Simulation summary

Calculations on Co12 Nb1 Ta3 [Im$\bar{3}$m] with MS1 (remark: doubtful: it includes the strain energy of another functional's geometry) yield an enthalpy of mixing ΔH$_{mix}$ from the Pm$\bar{3}$m end members TaCo$_{3}$ and NbCo$_{3}$ of 0.483 meV/atom.